Crystal  Symmetry  Functional  Result
LaCuOSe  P4/nmm  DFT-PBE  unit cell volume (Z = 2) 147.0 Å³; volume per atom 18.37 Å³
HfRhZn2  Pmmn  DFT-r2SCAN  unit cell volume 123.0 Å³; number of formula units Z 2; volume per atom 15.38 Å³
orthorhombic Sc6NiZn5  Immm  DFT-r2SCAN  unit cell volume (Z = 2) 432.0 Å³; volume per atom 18.00 Å³
orthorhombic NbVS5  Pnma  HISS  unit cell volume (Z = 4) 841.4 Å³; volume per atom 30.05 Å³
orthorhombic Fr3LiPb4  Cmcm  DFT-r2SCAN  unit cell volume (32 atoms) 1434 Å³
rhombohedral Ti4TaC2N3  R3m  GFN1-xTB (tight binding)  unit cell volume (hexagonal axes) 269.2 Å³; number of formula units Z 3
SiGe9  I-4m2  r2SCAN+rVV10  unit cell volume 446.0 Å³; number of formula units Z 2
orthorhombic Si2GeO6  C222  PET-OMat-S (machine-learned potential)  unit cell volume (Z = 2) 268.0 Å³; volume per atom 14.89 Å³
tetragonal NbVF6  I4/mmm  r2SCAN+U  unit cell volume 264.2 Å³; number of atoms in the cell 16; volume per atom 16.51 Å³
rhombohedral Ba2Cu2Se3  R-3m  DFT-r2SCAN  unit cell volume (hexagonal axes, Z = 3) 552.5 Å³
orthorhombic Pb2InGaTe5  Pbca  r2SCAN+rVV10  unit cell volume 2535 Å³; number of atoms in the cell 72; volume per atom 35.21 Å³
cubic ZrAs  Fm-3m  DFT-PBE  unit cell volume 163.7 Å³; number of atoms in the cell 8
monoclinic K3Sc4Te8  C2/m  r2SCAN+rVV10  unit cell volume (30 atoms) 960.9 Å³
dhcp Pd  P63/mmc  DFT-HSE06  unit cell volume 59.73 Å³; number of atoms in the cell 4
trigonal Sc2HfIr2  P-3m1  TM  unit cell volume (Z = 1) 97.45 Å³
rhombohedral InAl4P4N  R3m  BEEF-vdW  unit cell volume (hexagonal axes) 593.0 Å³; number of atoms in the cell 30
trigonal Ta2W4Mo3  P3m1  DFT-r2SCAN  unit cell volume (9 atoms) 145.4 Å³
triclinic NaSr3SiS3  P-1  DFT-r2SCAN  unit cell volume (64 atoms) 1753 Å³; volume per atom 27.39 Å³
CaF2-type PtGa2  -  DFT-r2SCAN  unit cell volume 209.0 Å³; number of formula units Z 4
Sc4AlInN6  Cmmm  DFT (LDA)  unit cell volume 258.7 Å³; number of atoms in the cell 24
orthorhombic BaLa5Ir3  Pbca  DFT-r2SCAN  unit cell volume (72 atoms) 2305 Å³
orthorhombic CaSiN2  -  vdW-DF3-opt2  unit cell volume 771.2 Å³; number of atoms in the cell 64; volume per atom 12.05 Å³
triclinic C14H14Cl2ZnN2O  P-1  HSE06+D3  unit cell volume (68 atoms) 737.1 Å³
hexagonal (SF3)(BF4)  P63mc  r2SCAN+rVV10  unit cell volume (Z = 2) 277.4 Å³
monoclinic BaTiN2  P21/c  DFT-r2SCAN  unit cell volume (Z = 4) 287.8 Å³; volume per atom 17.99 Å³
orthorhombic CsPbI2Br  Pnma  optB86b-vdW  unit cell volume (Z = 4) 889.2 Å³
2H-WS2  P63/mmc  r2SCAN+rVV10  unit cell volume (6 atoms) 108.7 Å³
CsSbF6  R-3  r2SCAN+rVV10  unit cell volume (hexagonal axes) 410.9 Å³; number of atoms in the cell 24; volume per atom 17.12 Å³
monoclinic RbK2TlCl4  P2/m  DFT-r2SCAN  unit cell volume (8 atoms) 263.0 Å³
monoclinic Ba4CuAu2  C2/m  DFT-r2SCAN  unit cell volume (14 atoms) 554.8 Å³
tetragonal ordered W0.625Mo0.375  P-4m2  r2SCAN+SOC  unit cell volume 128.4 Å³; number of atoms in the cell 8
Al2MoTe4  Cmcm  r2SCAN+rVV10  unit cell volume (84 atoms) 2979 Å³